Within r²SCAN, xenotime ErPO4 is found to have a static dielectric constant of 8.4.